Rb₃Np₂HfS₆ (C2/m) was studied in r2SCAN+rVV10, where its volume of the conventional unit cell (24 atoms) equals 633.4 Å³. PbThF6 (P21/m) was studied in r2SCAN+rVV10, where its cell volume (Z = 2) equals 222.2 Å³ and its volume per atom equals 13.89 Å³.